DFT results

PET-OMAD-S+D3(BJ) (machine-learned potential) predicts that cubic Ag₃VTe₄ [P-43m, #215] has a softest optical mode frequency at q = 0 (negative if unstable) of 26.17 cm-1.